Simulation summary

Formula & Theory & Remark & Adhesion energy [meV/Å^2] & van der Waals gap [Å] & Interfacial dipole step ΔV [eV] \\
\hline
PtS$_2$/PdS$_2$ bilayer & r2SCAN+rVV10 & - & 15.8 & 3.19 & 0.135 \\
BiBrTe/SnS$_2$ bilayer & r2SCAN+rVV10 & - & 11.8 & 3.60 & -0.0548 \\
ZrNCl/SnS bilayer & r2SCAN+rVV10 & unreliable, as it has next to no gap & 13.4 & 3.44 & -0.0916 \\
CdBr$_2$/BiTeI bilayer & r2SCAN+rVV10 & - & 9.40 & 3.62 & -0.0231 \\
WTe$_2$/PtSSe bilayer & r2SCAN+rVV10 & - & 15.9 & 3.69 & -0.119 \\
BiClTe on InSe & r2SCAN+rVV10 & - & 11.5 & 3.58 & -0.0453 \\
PtSSe/WSe$_2$ bilayer & r2SCAN+rVV10 & - & 16.08 & 3.556 & 0.067 \\
arsenene/Sb$_2$Te$_2$Se bilayer & r2SCAN+rVV10 & - & 14.10 & 3.566 & 0.057 \\
PtTe$_2$/PdSe$_2$ bilayer & r2SCAN+rVV10 & - & 16.26 & 3.359 & -0.092 \\
SnS/SnS$_2$ bilayer & r2SCAN+rVV10 & unreliable, as it has next to no gap & 15.97 & 3.315 & -0.25 \\
PtSTe/phosphorene bilayer & r2SCAN+rVV10 & - & 18.52 & 3.627 & -0.153 \\
BN/GaSe bilayer & r2SCAN+rVV10 & - & 14.3 & 3.57 & -0.119 \\